{"formula": "orthorhombic PdNiSi2", "sg": "Pmm2", "xc": "HSEsol", "conventional cell volume (Z = 1) [Å³]": 49.71}
{"formula": "triclinic Ag4Zn3Al2", "sg": "P-1", "xc": "BEEF-vdW", "unit-cell volume (Z = 1) [Å³]": 150.8}
{"formula": "orthorhombic Sr3CaS4", "sg": "Cmmm", "xc": "WC", "volume of the conventional unit cell (16 atoms) [Å³]": 412.2}
{"formula": "CsRbK2Cl4", "sg": "P2/m", "xc": "GGA-PBEsol", "unit cell volume [Å³]": 273.3, "number of formula units Z": 1}